Calculated properties

Ce2BrCl5 (space group Pm)
functional: r2SCAN+U
mean Bader atomic volume of cerium: 19.2 Å³
mean Bader atomic volume of bromine: 32.9 Å³
mean Bader atomic volume of chlorine: 27.6 Å³

Ca2PdBi2 (space group C2/m)
functional: r2SCAN+rVV10
mean Bader atomic volume of calcium: 15.3 Å³
mean Bader atomic volume of palladium: 26.4 Å³
mean Bader atomic volume of bismuth: 39.5 Å³

KTlTeCl6 (space group P-31c)
functional: r2SCAN+rVV10
mean Bader atomic volume of potassium: 21.9 Å³
mean Bader atomic volume of thallium: 32.9 Å³
mean Bader atomic volume of tellurium: 17.1 Å³
mean Bader atomic volume of chlorine: 34.7 Å³

Ca2HfTiP4 (space group P2/m)
functional: r²SCAN
mean Bader atomic volume of calcium: 13.1 Å³
mean Bader atomic volume of hafnium: 13.2 Å³
mean Bader atomic volume of titanium: 10.2 Å³
mean Bader atomic volume of phosphorus: 27.9 Å³

C9H16N3O2P (space group P2_1)
functional: r2SCAN+rVV10
mean Bader atomic volume of carbon: 8.1 Å³
mean Bader atomic volume of hydrogen: 6.0 Å³
mean Bader atomic volume of phosphorus: 18.1 Å³
mean Bader atomic volume of oxygen: 17.9 Å³
mean Bader atomic volume of nitrogen: 10.4 Å³

β-RuP4 (space group P-1)
functional: r²SCAN
mean Bader atomic volume of ruthenium: 15.3 Å³
mean Bader atomic volume of phosphorus: 15.7 Å³

strontium zinc oxide (space group R-3m)
functional: r²SCAN
mean Bader atomic volume of strontium: 17.3 Å³
mean Bader atomic volume of zinc: 20.4 Å³
mean Bader atomic volume of oxygen: 18.7 Å³

Fe3Rh4Sn (space group P4/mmm)
functional: r²SCAN
mean Bader atomic volume of iron: 10.4 Å³
mean Bader atomic volume of rhodium: 16.6 Å³
mean Bader atomic volume of tin: 14.8 Å³

C13H15F3N2OS (space group P21)
functional: r2SCAN+rVV10
mean Bader atomic volume of carbon: 9.3 Å³
mean Bader atomic volume of hydrogen: 6.4 Å³
mean Bader atomic volume of oxygen: 18.5 Å³
mean Bader atomic volume of nitrogen: 17.0 Å³
mean Bader atomic volume of sulfur: 15.4 Å³
mean Bader atomic volume of fluorine: 15.2 Å³

AgMo3O4(PO4)3 (space group P-1)
functional: r2SCAN+U
mean Bader atomic volume of silver: 18.8 Å³
mean Bader atomic volume of molybdenum: 10.0 Å³
mean Bader atomic volume of phosphorus: 2.7 Å³
mean Bader atomic volume of oxygen: 15.3 Å³

CuAu-ordered InAlAs2
functional: r2SCAN+rVV10
mean Bader atomic volume of indium: 22.6 Å³
mean Bader atomic volume of aluminum: 7.7 Å³
mean Bader atomic volume of arsenic: 35.3 Å³

RaInSb (space group Pnma)
functional: r2SCAN+rVV10
mean Bader atomic volume of radium: 34.5 Å³
mean Bader atomic volume of indium: 32.3 Å³
mean Bader atomic volume of antimony: 48.5 Å³

Ag2Zn2Sn (space group P4/mbm)
functional: r²SCAN
mean Bader atomic volume of silver: 19.1 Å³
mean Bader atomic volume of zinc: 14.8 Å³
mean Bader atomic volume of tin: 23.2 Å³

V2Te2O9 (space group Fdd2)
functional: r²SCAN
mean Bader atomic volume of vanadium: 6.5 Å³
mean Bader atomic volume of tellurium: 17.6 Å³
mean Bader atomic volume of oxygen: 13.9 Å³

RhGaSn (space group F-43m)
functional: r²SCAN
mean Bader atomic volume of rhodium: 20.8 Å³
mean Bader atomic volume of gallium: 15.8 Å³
mean Bader atomic volume of tin: 20.2 Å³

Cs2EuF5 (space group C2/m)
functional: r²SCAN
mean Bader atomic volume of cesium: 35.2 Å³
mean Bader atomic volume of europium: 15.3 Å³
mean Bader atomic volume of fluorine: 17.5 Å³